According to r²SCAN+rVV10, MgHgSe₂ (magnesium mercury selenide) (space group P4̄m2, no. 115) has a cell volume per atom of 27.4 Å3/atom.
According to r²SCAN+rVV10, SnVF₈ (tin vanadium fluoride) (space group C2/m, no. 12) has a cell volume per atom of 12.2 Å3/atom.